Q: What does HSE give for AlGaO2S2Zn in C2 (-2% isotropic strain within the (001) plane) (remark: without LO-TO splitting)?
A: The highest phonon wavenumber at q = 0 (without LO–TO splitting) is 731 cm^-1.

Q: What does GGA-PBEsol give for AlAuS2 in P42/m (remark: without LO-TO splitting)?
A: The highest phonon wavenumber at q = 0 (without LO–TO splitting) is 495 cm^-1.

Task: estimate the r²SCAN+rVV10 result for Ba2CaSe3 in P-3m1 (remark: without LO-TO splitting).
Answer: highest phonon wavenumber at q = 0 (without LO–TO splitting) 218 cm^-1

Task: estimate the r²SCAN+D3(BJ) result for Hf2S4Te2Zr in P3m1 (under an applied pressure of 4 GPa) (remark: without LO-TO splitting).
Answer: highest phonon wavenumber at q = 0 (without LO–TO splitting) 337 cm^-1

Q: What does GGA-PBEsol give for Au3Ca2Si in R-3m (same cell size and shape as Ca2Pd3Si) (remark: without LO-TO splitting)?
A: The highest phonon wavenumber at q = 0 (without LO–TO splitting) is 341 cm^-1.

Q: What does SevenNet-0 (machine-learned potential) give for RhScZn4 in F-43m (remark: without LO-TO splitting)?
A: The highest phonon wavenumber at q = 0 (without LO–TO splitting) is 331 cm^-1.

Q: What does r²SCAN give for As2B3Sb in P3m1 (remark: without LO-TO splitting)?
A: The highest phonon wavenumber at q = 0 (without LO–TO splitting) is 697 cm^-1.

Task: estimate the r²SCAN result for C2Cs2MgO6 in R-3m (remark: doubtful: it relaxed to a cell whose proportions differ from the given one's by over 8%; without LO-TO splitting).
Answer: highest phonon wavenumber at q = 0 (without LO–TO splitting) 1417 cm^-1

Task: estimate the rVV10 result for CaBiSbF8 in Cm (remark: without LO-TO splitting).
Answer: highest phonon wavenumber at q = 0 (without LO–TO splitting) 552 cm^-1

Task: estimate the r²SCAN result for Sr2Rh in Fm-3m (remark: has imaginary modes; without LO-TO splitting).
Answer: highest phonon wavenumber at q = 0 (without LO–TO splitting) 123 cm^-1

Task: estimate the r²SCAN result for palladium diarsenide in C2/c (remark: without LO-TO splitting).
Answer: highest phonon wavenumber at q = 0 (without LO–TO splitting) 266 cm^-1

Task: estimate the r²SCAN+U result for cubic perovskite lanthanum chromite (remark: without LO-TO splitting).
Answer: highest phonon wavenumber at q = 0 (without LO–TO splitting) 641 cm^-1

Q: What does GGA-PBEsol give for AlCu2Pt in F-43m (remark: without LO-TO splitting)?
A: The highest phonon wavenumber at q = 0 (without LO–TO splitting) is 288 cm^-1.

Q: What does HSE give for HgSe3TeZn3 in Pmm2 (remark: without LO-TO splitting)?
A: The highest phonon wavenumber at q = 0 (without LO–TO splitting) is 219 cm^-1.

Task: estimate the r²SCAN result for AgF6Pt in P-1 (remark: without LO-TO splitting).
Answer: highest phonon wavenumber at q = 0 (without LO–TO splitting) 613 cm^-1

Q: What does rVV10 give for GaIn3SSe3 in R3m (under +4.5% shear between [1-100] and [0001]) (remark: without LO-TO splitting)?
A: The highest phonon wavenumber at q = 0 (without LO–TO splitting) is 255 cm^-1.

Q: What does GGA-PBEsol give for cubic double perovskite strontium aluminum niobate (remark: without LO-TO splitting)?
A: The highest phonon wavenumber at q = 0 (without LO–TO splitting) is 839 cm^-1.

Task: estimate the HSE result for Al2CuIr in P-6m2 (remark: without LO-TO splitting).
Answer: highest phonon wavenumber at q = 0 (without LO–TO splitting) 342 cm^-1

Q: What does r²SCAN give for LaAuOSe in Cmme (remark: without LO-TO splitting)?
A: The highest phonon wavenumber at q = 0 (without LO–TO splitting) is 425 cm^-1.

Q: What does r²SCAN give for Ca2PtSe in P4/mmm (remark: without LO-TO splitting)?
A: The highest phonon wavenumber at q = 0 (without LO–TO splitting) is 204 cm^-1.

Q: What does r²SCAN give for Al3FO4 in Cc (remark: without LO-TO splitting)?
A: The highest phonon wavenumber at q = 0 (without LO–TO splitting) is 858 cm^-1.

Q: What does r²SCAN+rVV10 give for stannite Ag2CdS4Sn (remark: without LO-TO splitting)?
A: The highest phonon wavenumber at q = 0 (without LO–TO splitting) is 342 cm^-1.

Q: What does GGA-PBEsol give for ScZr7 in Immm (remark: without LO-TO splitting)?
A: The highest phonon wavenumber at q = 0 (without LO–TO splitting) is 179 cm^-1.

Q: What does GGA-PBEsol give for AuF6Mn in R-3 (remark: without LO-TO splitting)?
A: The highest phonon wavenumber at q = 0 (without LO–TO splitting) is 543 cm^-1.